Calculated properties

When tetragonal Ba2Al2O5 in P4/mmm, No. 123 (at 5 GPa) is calculated with HSE06, the change in cell volume is -3.237 %. We ran r2SCAN+rVV10 shifted to the HSE06 gap on trigonal FrTl3Br8 in P-3m1, No. 164 and found that its refractive index in the long-wavelength limit is 1.86, its clamped-ion dielectric permittivity ε(∞) is 3.45, its real refractive index (589 nm) is 2.04, its optical anisotropy Δn in the long-wavelength limit is 0.063, its birefringence at a wavelength of 589 nm is 0.101 and its direct absorption edge (α = 1 μm⁻¹) is 2.44 eV. We ran r2SCAN+U shifted to the HSE06 gap on monoclinic Co3(P2O7)2 in P21/c, No. 14 and found that its calculated E_onset − Eg is 0.00 eV, its direct absorption edge (α = 10 μm⁻¹) is 0.35 eV, its linear absorption coefficient (direct transitions, 589 nm) is 6.6 per μm and its theoretical maximum power conversion efficiency of a 0.5 μm thick solar cell from direct absorption is 5.4 %. We ran HSE06 on tetragonal RbNaCdSnS4 in I-4, No. 82 and found that its crystal density is 3.460 g/cm³, its average nearest-neighbor distance is 2.584 angstrom, its a-axis lattice constant is 7.049 angstrom, its c-axis length is 9.036 angstrom and its mean Rb-site bond distance (CN = 4) is 3.291 angstrom. When tetragonal LaSc2Ga3 in P4/mmm, No. 123 is calculated with r2SCAN, the ε2^inter(0.5 eV) is 23, the ε2^inter(0.75 eV) is 50, the ε2^inter(1 eV) is 45, the ε2^inter(1.25 eV) is 49, the ε2^inter(1.5 eV) is 33 and the ε2^inter(2 eV) is 24. When monoclinic SrV2O6 in C2/m, No. 12 (at 6 GPa) is calculated with DD-r2SCANH, the calculated band-gap energy is 4.40 eV. We ran r2SCAN+rVV10 with HSE06 band edges on hexagonal InGaO3(10-12) with a tetragonal InGaSb2(100) [zincblende (110)] overlayer and found that its VBM of InGaSb2 relative to InGaO3 is 3.49 eV and its CBM of InGaSb2 relative to InGaO3 is 0.31 eV. When S on Ga's site in chalcopyrite CuGaS2 in I-42d is calculated with r2SCAN with HSE06 band edges, the N_unpaired (q = +1) is 0.00, the N_unpaired (q = 0) is 1, the N_unpaired (q = -1) is 0.00, the N_unpaired (q = -2) is 1 and the N_unpaired (q = -3) is 0.00. We ran PBEsol+U+V (U and V by linear response) on monoclinic Ni2V4O9 in Cc, No. 9 (element: V) and found that its maximum local magnetic moment (PBEsol+U+V) is 1.67 μB. When triclinic Li2ZnW2O8 in P-1, No. 2 (at 300 K) is calculated with r2SCAN, the κL,a is 3.5 W/m-K, the lattice thermal conductivity along the b axis is 2.9 W/m-K and the lattice thermal conductivity along the c axis is 3.0 W/m-K. When monoclinic In3GaTa4O16 in C2, No. 5 is calculated with PBEsol, the V/N is 11.7 Å³/atom. When Be on Ga's site next to Zn on Ga's site in wurtzite GaN in P63mc is calculated with HSE06 (remark: the host may rearrange around Be_Ga–Zn_Ga(+1)), the (-/+) thermodynamic transition level above the valence band edge is 0.50 eV and the (-/+) thermodynamic transition level below the conduction band edge is 2.70 eV. When tetragonal Y2Pt4GaAl3 in P-4m2, No. 115 is calculated with r2SCAN, the V/N is 18.2 Å³/atom. We ran HISS on the orthorhombic Ru4Ni (0 0 1) surface in Immm, No. 71 (6.5 Å film) (remark: doubtful: it includes the strain energy of another functional's geometry) and found that its E_surf is 2.80 J/m^2. When cubic Eu2ZnGa in Fm-3m, No. 225 is calculated with r2SCAN, the Eu 5d orbital occupancy per atom is 1.8, the barycentre of the filled part of the Eu 5d band referenced to the Fermi energy is -2.19 eV, the Eu 4f orbital occupancy per atom is 6.8, the barycentre of the filled part of the Eu 4f band referenced to the Fermi energy is -0.50 eV, the Zn 3d orbital occupancy per atom is 10 and the barycentre of the filled part of the Zn 3d band referenced to the Fermi energy is -7.31 eV. When Cs3La2PuTe6 in C2/m is calculated with r2SCAN+rVV10, the nearest-neighbour Pu–Te distance is 3.17 angstrom, the nearest-neighbour La–Te distance is 3.24 angstrom and the nearest-neighbour Cs–Te distance is 3.80 angstrom.